Simulation summary

- Ag2ZnSnS4 (space group I-4): r2SCAN fixed-lattice dE_VBM/dT at 300 K -0.04 meV/K, zero-point renormalization of the valence band maximum at fixed lattice parameters 31 meV, VBM renormalization at 300 K without thermal expansion 9 meV